Calculated properties

Task: estimate the PBE result for MgZr2TiBi2 [Immm].
Answer: unit-cell volume (12 atoms) 276.7 Å³

Q: What does r2SCAN+D3(BJ) give for W3Mo2S5Se5 [Cm]?
A: The cell volume (30 atoms) is 577.7 Å³.

Q: What does WC give for B2 TiRh [Pm-3m]?
A: The volume of the unit cell (Z = 1) is 29.27 Å³.

Task: estimate the PBEsol result for RbGaTe2 [I4/mcm].
Answer: unit cell volume 527.7 Å³ and number of formula units Z 4

Task: estimate the PBE result for EuNi2B6 [Cmmm].
Answer: volume of the conventional unit cell (18 atoms) 167.8 Å³

Task: estimate the r2SCAN+D3(BJ)-ATM result for C6HF5O [Cc].
Answer: cell volume 1736 Å³, number of formula units Z 12 and volume per atom 11.13 Å³

Q: What does PBEsol give for Mg2ZnCd2O5 [Imm2]?
A: The cell volume is 267.7 Å³ and the number of atoms in the cell is 20.

Q: What does r2SCAN give for ZnAl6GeP8 [Cm]?
A: The unit cell volume (Z = 2) is 653.8 Å³.

Task: estimate the LDA result for SrLaAgCu [F-43m].
Answer: conventional cell volume 389.5 Å³ and number of atoms in the cell 16

Q: What does r2SCAN+U give for InTiIrO5 [P2_12_12_1]?
A: The unit-cell volume (Z = 4) is 345.0 Å³.

Task: estimate the BEEF-vdW result for CdSnTeO6 [P312].
Answer: cell volume V 123.2 Å³ and number of atoms in the cell 9

Task: estimate the r2SCAN+rVV10 result for SiP2OF2 [P1].
Answer: cell volume V (Z = 12) 1290 Å³